Calculated properties

When TmRhGe (space group Pnma) is calculated with r2SCAN meta-GGA, the wavelength (dip in reflectance) is 620 nm and the reflectance (dip in reflectance) is 42 %.
When ScZr3Sb2 (space group I4mm) is calculated with r2SCAN meta-GGA, the wavelength (dip in reflectance) is 430 nm and the reflectance (dip in reflectance) is 38 %.
We ran r2SCAN meta-GGA on CuAg2Zn3 (space group Cmmm) and found that its wavelength (dip in reflectance) is 490 nm and its reflectance (dip in reflectance) is 51 %.
We ran r2SCAN meta-GGA on Sc4AgAl12 (space group Im-3m) and found that its wavelength (dip in reflectance) is 460 nm and its reflectance (dip in reflectance) is 54 %.